| formula | symmetry | theory | result |
|---|---|---|---|
| Ba1 Co2 La2 O8 Th1 | P4/mmm | hybrid DFT (HSE06) | unit cell volume 206.2 Å³; number of formula units Z 1; volume per atom 14.73 Å³ |
| Rh3 Si1 Y2 | P63/mmc | DFT (r2SCAN) | volume of the unit cell (12 atoms) 206.5 Å³ |
| DyBCO (DyBCO) | - | DFT (r2SCAN) | cell volume (13 atoms) 171.7 Å³ |
| zinc fluoride (ZnF2) | Pbcn | hybrid DFT (HSE06) | cell volume 139.0 Å³; number of atoms in the cell 12; volume per atom 11.58 Å³ |
| V2MoAu | P4/mmm | DFT (r2SCAN) | conventional cell volume (4 atoms) 60.08 Å³ |
| Hf1 O6 Pb2 Sn1 | P4/mmm | DFT (PBE) | unit cell volume (Z = 1) 141.8 Å³ |
| Mg1 O4 Si1 Zn1 | I212121 | DFT (PBEsol) | unit cell volume (28 atoms) 317.4 Å³ |
| Cd1 Mg5 S3 Te3 | P3m1 | DFT (LDA) | volume of the conventional unit cell 323.3 Å³; number of formula units Z 1 |